Task: estimate the r²SCAN result for Y2AuIn (P4/mmm).
Answer: elastic constant (C11) 108 GPa, elastic constant (C12) 52.5 GPa, elastic constant (C13) 60.7 GPa, elastic constant (C33) 106 GPa, elastic constant (C44) 41.6 GPa and elastic constant (C66) 40.3 GPa

Task: estimate the HSE06 result for TlBiTe2 (R3m).
Answer: lowest optical phonon at the zone centre (negative if imaginary) 36.08 cm⁻¹

Q: What does HSE06 give for ordered Mg$_{0.5}$Zn$_{0.5}$Se(100) (Pmc2$_{1}$) (ZnSe-terminated, with MgSe beneath, from the bulk band edges)?
A: The surface ionization energy is 6.82 eV.

Task: estimate the r²SCAN result for K$_\text{Cs}$ in CsYbCl$_{3}$ (R$\bar{3}$m) (substitution level 1/7).
Answer: lattice constant a 7.637 Å, lattice constant c 9.360 Å, mean distance from the doped site to its 12 nearest neighbours 3.786 Å and change in volume per atom -0.416 %

Q: What does r²SCAN give for CaAlSiO$_{4}$(OH) (P2$_{1}$2$_{1}$2$_{1}$) (at a temperature of 300 K)?
A: The lattice thermal conductivity within one 100 nm grain (a) is 5.6 W/(m K), the lattice thermal conductivity within one 100 nm grain (b) is 4.6 W/(m K) and the lattice thermal conductivity within one 100 nm grain (c) is 6.3 W/(m K).

Q: What does HSE06 give for CaRhPdGe$_{2}$ (I$\bar{4}$m2)?
A: The formation energy is -0.83 eV per atom.

Task: estimate the DD-RSH-CAM result for schiavinatoite (BNbO$_{4}$).
Answer: calculated band gap 5.22 eV

Q: What does r2SCAN with HSE06 band edges give for V$_\text{Ru}$ in orthorhombic Ru$_{2}$Si$_{3}$ (Wyckoff site 4c, atomic coordinates 0, 0.04, 0.25) (remark: further charges may be stable)?
A: The transition level above valence band (+2/0) is 0.61 eV, the transition level below conduction band (+2/0) is 0.48 eV, the transition level above valence band (0/-2) is 0.62 eV and the transition level below conduction band (0/-2) is 0.47 eV.

Task: estimate the r²SCAN result for Ti$_{3}$TaNi$_{2}$ (P4/mmm).
Answer: shear modulus 39.7 GPa, Young's modulus 110 GPa, Poisson ratio 0.39, density 8.27 g/cm³, hydrostatic bulk modulus 162 GPa and universal anisotropy index 3.3

Task: estimate the r2SCAN+U result for SrCr$_{2}$SnO$_{6}$ (R3).
Answer: rms displacement along one axis at 298 K (Sr) 0.076 Å, rms displacement along one axis at 298 K (Cr) 0.055 Å, rms displacement along one axis at 298 K (Sn) 0.056 Å and rms displacement along one axis at 298 K (O) 0.072 Å

Experimentally, Mg2Sn (Fm-3m) has a C44 of 36.6 GPa (300 K).
Task: estimate the OFR2 result for cubic Mg$_{2}$Sn.
Answer: elastic constant C33 94.4 GPa, elastic constant C44 39.5 GPa and elastic constant C66 39.5 GPa

Q: What does r2SCAN with HSE06 band edges give for the ScRh/4H-SiC (000$\bar{1}$) metal-semiconductor junction (remark: this method failed its lab check)?
A: The electron barrier is 1.78 eV and the hole barrier is 1.35 eV.

Q: What does r²SCAN give for La$_{3}$PdAu$_{2}$Hg$_{2}$In (Amm2)?
A: The permittivity at 633 nm (ε1) is -8.0 and the permittivity at 633 nm (ε2) is 15.

Q: What does r²SCAN give for Hf$_{2}$Nb$_{2}$Rh (I4/mmm)?
A: The plasma frequency is 4.88 eV, the rms Fermi velocity is 4.26 ×10⁵ m/s, the resistivity times mean free path is 9.20 ×10⁻¹⁶ Ω m², the lowest plasma frequency is 3.06 eV, the highest plasma frequency is 5.57 eV and the resistivity times mean free path along best axis is 7.09 ×10⁻¹⁶ Ω m².

Task: estimate the r2SCAN+rVV10 result for BiIn$_{2}$Se$_{4}$ (Imma).
Answer: field gradient Vzz (Bi) -16.4 ×10²¹ V/m², field gradient's asymmetry (Bi) 0.08, quadrupole coupling size (Bi) 167 MHz and highest NQR line (Bi) 27.9 MHz

Q: What does r2SCAN + SOC give for Y$_{2}$MnGa$_{3}$ (P6$_{3}$/mmc)?
A: The orbital moments (spins along c, Y) is -0.002 μB and the orbital moments (spins along a, Y) is -0.001 μB.

Q: What does BLYP give for Sr$_\text{Y}$ in LaYOs$_{4}$ (F$\bar{4}$3m) (substitution level 1/4)?
A: The density of states within about 0.4 eV of the Fermi level is 1.112 states/eV per atom.

Q: What does r²SCAN give for Mn$_{5}$Pd$_{6}$Au (Immm)?
A: The states at the Fermi level is 0.18 per eV per atom.

Q: What does r²SCAN give for Fe$_{2}$PdPt$_{6}$ (C2/m)?
A: The electrons per atom (filled shells, Fe 3d) is 6.4, the band centre from the Fermi level (filled shells, Fe 3d) is -3.86 eV, the electrons per atom (filled shells, Pd 4d) is 9.3, the band centre from the Fermi level (filled shells, Pd 4d) is -3.08 eV, the electrons per atom (filled shells, Pt 5d) is 9.0 and the band centre from the Fermi level (filled shells, Pt 5d) is -3.49 eV.

Q: What does r2SCAN + SOC give for triclinic YCuW2O8 (P-1, #2) (remark: The undoped crystal's own electrons and holes change the coefficient by 10 μV/K or more up to 10¹⁸ per cm³ at 900 K, and the second set's often at heavier doping and lower temperature too. Those values hang on the gap, and on giving electrons and holes the same relaxation time. r2SCAN usually makes a gap too narrow. HSE06 gives these bands a gap of 2.35 eV)?
A: The undoped conductivity over relaxation time (600 K) is 3.3e-05 ×10¹⁸ per Ω m s and the undoped conductivity over relaxation time (900 K) is 0.0034 ×10¹⁸ per Ω m s.

Task: estimate the r²SCAN result for Ba$_{8}$AgAu$_{5}$ (I$\bar{4}$).
Answer: calculated band gap 0.00 eV

Q: What does r²SCAN give for CoNi (P$\bar{6}$m2)?
A: The interband ε2 (0.5 eV) is 39, the interband ε2 (0.75 eV) is 23, the interband ε2 (1 eV) is 29, the interband ε2 (1.25 eV) is 41, the interband ε2 (1.5 eV) is 35 and the interband ε2 (2 eV) is 36.

Q: What does PBEsol give for MgAgInSn (P3m1)?
A: The lowest optical phonon at the zone centre (negative if imaginary) is 66.55 cm⁻¹, the resistivity from phonons at 300 K (in the basal plane) is 19.11 μΩ cm, the resistivity from phonons at 300 K (along c) is 21.66 μΩ cm, the electron-phonon coupling constant λ is 0.566 and the electrons' mean free path at 300 K is 8.435 nm.

Task: estimate the r²SCAN result for NbVAu (P$\bar{1}$).
Answer: electrons per atom (filled shells, Nb 4d) 4.4, band centre from the Fermi level (filled shells, Nb 4d) -2.04 eV, electrons per atom (filled shells, V 3d) 3.9, band centre from the Fermi level (filled shells, V 3d) -1.44 eV, electrons per atom (filled shells, Au 5d) 9.6 and band centre from the Fermi level (filled shells, Au 5d) -5.28 eV